DFT-PBEsol gives W2Co3Cu [R-3m] a conventional cell volume (hexagonal axes, Z = 3) of 213.0 Å³.
DFT-PBEsol gives Co2Pd [P-62m] a conventional cell volume of 71.89 Å³ and a number of atoms in the cell of 6.
WC gives ordered CdSe0.5Te0.5 [R3m] a unit cell volume (hexagonal axes, 12 atoms) of 375.4 Å³.
PET-OMat-S (machine-learned potential) gives Ni3CoB4 [Pm] a cell volume (8 atoms) of 63.71 Å³ and a volume per atom of 7.963 Å³.
r2SCAN+U+rVV10 gives Mn2SbBr [P-3m1] a unit cell volume (Z = 2) of 204.6 Å³.
DFT-r2SCAN gives ScPdSn2 [P4/mmm] a volume of the unit cell of 80.72 Å³ and a number of atoms in the cell of 4.
MS2 gives rock-salt titanium(III) nitride [Fm-3m] a unit cell volume (Z = 4) of 75.91 Å³.
DFT-r2SCAN predicts that TmPt2Si2 [I4/mmm] has a cell volume V of 167.9 Å³ and a number of atoms in the cell of 10.
DFT-r2SCAN gives Cd2HgZnSeS3 [Pmm2] a unit-cell volume of 198.3 Å³ and a number of formula units Z of 1.
DFT (LDA) predicts that Cs2K3NaH4F2 [C2] has a volume of the conventional unit cell of 495.9 Å³ and a number of formula units Z of 2.
DFT-r2SCAN gives PtAgAu [P3m1] a volume of the unit cell (Z = 1) of 49.47 Å³.
DFT-r2SCAN predicts that ordered In0.6Al0.4As0.6Sb0.4 [Imm2] has a volume of the conventional unit cell of 573.2 Å³, a number of atoms in the cell of 20 and a volume per atom of 28.66 Å³.
PET-OMAD-S (machine-learned potential) gives YSc2AlN4 [I4/mmm] a volume of the unit cell of 182.4 Å³ and a number of formula units Z of 2.
r2SCAN+rVV10 predicts that CaMgSb [I4/mmm] has a unit cell volume of 316.9 Å³ and a number of atoms in the cell of 12.
r2SCAN+rVV10 gives Mg4Rh3Ag [R-3m] a volume of the conventional unit cell (hexagonal axes, Z = 3) of 363.6 Å³.
DFT-r2SCAN predicts that V2Mo2O11 [P21/c] has a volume of the unit cell of 403.2 Å³ and a number of formula units Z of 2.
PET-OMat-S (machine-learned potential) gives VNi2Zn [P4/mmm] a unit-cell volume of 47.86 Å³ and a number of atoms in the cell of 4.
DFT-r2SCAN gives Li4Pd2PbSi [P-4m2] a unit cell volume (8 atoms) of 118.8 Å³.
DFT-PBE gives Mn5In3B [P63/mcm] a unit cell volume (18 atoms) of 279.9 Å³ and a volume per atom of 15.55 Å³.
DFT-PBEsol gives AgHgInTe3 [Cc] a unit cell volume (Z = 4) of 805.8 Å³.
DFT-PBEsol predicts that Co2PtAl4 [R-3m] has a unit cell volume (hexagonal axes) of 281.0 Å³, a number of formula units Z of 3 and a volume per atom of 13.38 Å³.
TPSS gives rock-salt BaTe [Fm-3m] a cell volume (Z = 4) of 351.7 Å³ and a volume per atom of 43.96 Å³.
r2SCAN+D3(BJ) gives BaAs2F8 [C2/m] a unit cell volume (22 atoms) of 322.0 Å³ and a volume per atom of 14.64 Å³.
DFT (LDA) predicts that wurtzite indium mononitride has a unit cell volume (Z = 2) of 61.32 Å³ and a volume per atom of 15.33 Å³.
DFT-r2SCAN gives Cs3AuSn4 [Pmmn] a unit-cell volume (16 atoms) of 701.8 Å³ and a volume per atom of 43.86 Å³.
DFT-r2SCAN gives Ge3ZrO8 [P-4m2] a unit cell volume of 123.6 Å³ and a number of atoms in the cell of 12.
DFT-r2SCAN gives PtCd4 [Im-3m] a volume of the conventional unit cell of 241.5 Å³, a number of atoms in the cell of 10 and a volume per atom of 24.15 Å³.
PET-OMAD-S (machine-learned potential) predicts that ScHf2Cu3 [P4/mmm] has a conventional cell volume (Z = 1) of 98.70 Å³.
HISS predicts that HfAg5 [P4/mmm] has a conventional cell volume (Z = 1) of 110.6 Å³.
DFT-r2SCAN predicts that La2Mg3Al [P4332] has a unit-cell volume (Z = 4) of 635.0 Å³.
DFT-r2SCAN predicts that Mg6GeO8 [Fm-3m] has a unit cell volume of 589.8 Å³, a number of formula units Z of 4 and a volume per atom of 9.830 Å³.
DFT-r2SCAN gives Mo3O6(BO3)2 [Cm] a unit cell volume (Z = 2) of 475.3 Å³.